Within DFT (r2SCAN), Ca2LaAg3 in P4/mmm is found to have a unit-cell volume (6 atoms) of 155.7 Å³ and a volume per atom of 25.95 Å³.
Within r2SCAN+rVV10, Bi2 Mg1 in C2/m is found to have a unit-cell volume of 352.6 Å³, a number of formula units Z of 4 and a volume per atom of 29.38 Å³.
Ag3 Br9 Os1 in Cc was studied in r2SCAN+rVV10, where its unit-cell volume (Z = 4) equals 1479 Å³ and its volume per atom equals 28.44 Å³.
Within DFT (LDA), trigonal Ge2Sb2Te5 is found to have a unit-cell volume of 255.6 Å³ and a number of formula units Z of 1.
Cl6 Cs1 Fe1 Sb1 in C2 was studied in r2SCAN+U+rVV10, where its unit-cell volume (18 atoms) equals 594.7 Å³.
Ge1 Sr2 Te3 in P-3m1 was studied in DFT-PBEsol, where its unit-cell volume equals 391.5 Å³ and its number of formula units Z equals 2.
La1 Na3 O3 in R-3 was studied in r2SCAN+rVV10, where its unit-cell volume (hexagonal axes) equals 648.9 Å³, its number of formula units Z equals 6 and its volume per atom equals 15.45 Å³.
Hf2 Nb1 Te2 in I4/mmm was studied in DFT-PBE, where its unit-cell volume (10 atoms) equals 253.1 Å³ and its volume per atom equals 25.31 Å³.
Within DFT (r2SCAN), Al5 Ga1 Pd4 in P-3m1 is found to have a unit-cell volume of 159.5 Å³, a number of formula units Z of 1 and a volume per atom of 15.95 Å³.
B1 Ni6 Sc2 in Fm-3m was studied in SevenNet-0 (machine-learned potential), where its unit-cell volume equals 433.7 Å³ and its number of formula units Z equals 4.
ReFeB2 in Amm2 was studied in hybrid DFT (HSE06) (remark: doubtful), where its unit-cell volume equals 74.05 Å³ and its number of formula units Z equals 2.
Ga3 N8 Sc5 in Cmmm was studied in DFT-PBEsol, where its unit-cell volume equals 340.7 Å³, its number of formula units Z equals 2 and its volume per atom equals 10.65 Å³.
Within SOGGA11, Cd3 S1 Se2 in Cmc2_1 is found to have a unit-cell volume (24 atoms) of 730.4 Å³.
B1 LaTe was studied in DFT-PBEsol, where its unit-cell volume (Z = 4) equals 266.6 Å³.
Within DFT (r2SCAN), Al7 Ca1 Cu2 Gd2 in R-3m is found to have a unit-cell volume (hexagonal axes, 36 atoms) of 673.6 Å³.
Ag4 Sb2 Sr1 in R-3m was studied in r2SCAN+rVV10, where its unit-cell volume (hexagonal axes) equals 484.5 Å³ and its number of formula units Z equals 3.
cubic RuSe2 was studied in optB86b-vdW, where its unit-cell volume equals 213.4 Å³ and its number of formula units Z equals 4.
Au3 Pd1 in I4/mmm was studied in DFT-PBEsol, where its unit-cell volume (8 atoms) equals 130.6 Å³.
Within DFT (r2SCAN), Al5 Cu1 Sc1 in P4/mmm is found to have a unit-cell volume (7 atoms) of 115.9 Å³.
Within DFT-PBEsol, Al3 As2 Ga3 Sb4 in Cm is found to have a unit-cell volume of 641.2 Å³ and a number of atoms in the cell of 24.
Within PET-MAD-S 1.6 (machine-learned potential), Y2Cu2Te3S in Cm is found to have a unit-cell volume (16 atoms) of 411.0 Å³.
L12 PtFe3 in Pm-3m was studied in DFT-PBEsol, where its unit-cell volume equals 49.54 Å³, its number of atoms in the cell equals 4 and its volume per atom equals 12.38 Å³.
I3 O1 P1 in Pmn2_1 was studied in rev-vdW-DF2, where its unit-cell volume equals 366.5 Å³ and its number of atoms in the cell equals 10.
Within r2SCAN+rVV10, half-Heusler MgAuSn is found to have a unit-cell volume of 263.6 Å³ and a number of formula units Z of 4.
Within r2SCAN+D3(BJ), C5H9I4Hg2NO2 in P1 is found to have a unit-cell volume (46 atoms) of 785.0 Å³.
As1 Hf4 N4 Te1 in P2/m was studied in DFT (r2SCAN), where its unit-cell volume equals 157.3 Å³ and its number of formula units Z equals 1.
Mo1 P2 V1 in P6_3/mmc was studied in DFT-PBEsol, where its unit-cell volume (Z = 2) equals 108.1 Å³.
Within DFT-PBEsol, Ca1 Pt5 in P6/mmm is found to have a unit-cell volume (Z = 1) of 106.9 Å³.
Within MS-B86bl, Ge1 Nb1 Ni1 in P6_3mc is found to have a unit-cell volume of 85.71 Å³ and a number of atoms in the cell of 6.
Bi1 F2 O1 Tl1 in P4/nmm was studied in vdW-DF-cx, where its unit-cell volume (10 atoms) equals 179.7 Å³.
Br2 F1 In1 Sn1 in P2_1/m was studied in r2SCAN+rVV10, where its unit-cell volume (10 atoms) equals 273.6 Å³ and its volume per atom equals 27.36 Å³.
Within MACE-MPA-0 (machine-learned potential), Li2MnCoAs2 in P-4m2 is found to have a unit-cell volume (6 atoms) of 90.21 Å³.